Simulation summary

compound	space group	theory	remark	result
Hf₂PbBaO₆	Fm3̄m	SevenNet-l3i5 (machine-learned potential)	-	unit cell volume 584.5 Å³; number of atoms in the cell 40
GeSiC	I4₁md	DFT-HSE06	-	unit cell volume 168.4 Å³; number of formula units Z 4; volume per atom 14.03 Å³
Sc3MoN4	P2/c	PET-OMat-S (machine-learned potential)	-	unit cell volume 175.1 Å³; number of formula units Z 2
InAlP₂	P4̄m2	DFT (LDA)	-	unit cell volume 89.27 Å³; number of formula units Z 1; volume per atom 22.32 Å³
Ru₄Ge₃Si	R3	DFT-PBE	-	unit cell volume (hexagonal axes) 342.8 Å³; number of atoms in the cell 24
diniobium nitride	P4₂/mnm	HISS	-	unit cell volume 80.12 Å³; number of formula units Z 2
2H-WTe2	P63/mmc	DFT (LDA)	-	unit cell volume (Z = 2) 143.2 Å³
Zr2NbC2N	Immm	DFT-PBEsol	-	unit cell volume 142.1 Å³; number of atoms in the cell 12; volume per atom 11.84 Å³
V₂CdO₄	Cmcm	DFT-HSE06	not the ground state; doubtful: it relaxed to a cell whose proportions differ from the given one's by over 8%	unit cell volume (28 atoms) 296.2 Å³
ScRhNiGa	F-43m	DFT-PBEsol	-	unit cell volume 224.4 Å³; number of formula units Z 4
Cd2SSe	Pmmn	DFT-PBEsol	-	unit cell volume (8 atoms) 168.4 Å³; volume per atom 21.05 Å³
GaAlSrGe₂	I4̄m2	optB86b-vdW	-	unit cell volume (10 atoms) 222.9 Å³